{"compound": "Pd2 Sb1 Te6", "space_group": "R-3", "method": "r2SCAN+rVV10", "magnetic moment [μB/formula unit]": 0.00}
{"compound": "MnFe2Ni", "space_group": "Pmmm", "method": "vdW-DF-cx", "remark": "another spin order may be lower", "magnetic moment [μB/formula unit]": 8.04}
{"compound": "Ge1 Mn3", "space_group": "Pm-3m", "method": "GGA-PBEsol", "remark": "other calculations of this phase find no net moment", "magnetic moment [μB/formula unit]": 5.03}
{"compound": "Ag1 Ba2 O3", "space_group": "Immm", "method": "HSE", "magnetic moment [μB/formula unit]": 0.00}
{"compound": "S1 Se3 V2", "space_group": "P3m1", "method": "LDA", "remark": "another spin order may be lower", "magnetic moment [μB/formula unit]": 1.09}
{"compound": "S4 Ti1 W1", "space_group": "Cm", "method": "r2SCAN+rVV10", "remark": "the magnetic order is undecided", "magnetic moment [μB/formula unit]": 0.00}
{"compound": "O3 Sr1 Zn2", "space_group": "Immm", "method": "r2SCAN+rVV10", "magnetic moment [μB/formula unit]": 0.00}
{"compound": "Ni3 Zn1", "space_group": "I4/mmm", "method": "r²SCAN", "magnetic moment [μB/formula unit]": 1.6}